Computed values

crystal; symmetry; theory; result
CuCo7; P-6m2, no. 187; SevenNet-l3i5 (machine-learned potential); "volume of the conventional unit cell 88.52 Å³; number of atoms in the cell 8"
Ba3Sc2Cu2O5S2; I4/mmm, no. 139; r2SCAN meta-GGA; volume of the conventional unit cell (28 atoms) 466.4 Å³